First-principles data

According to rSCAN, Al2AsSb (No. 115) has a hole mass (harmonic mean over directions) of 0.218 m_e.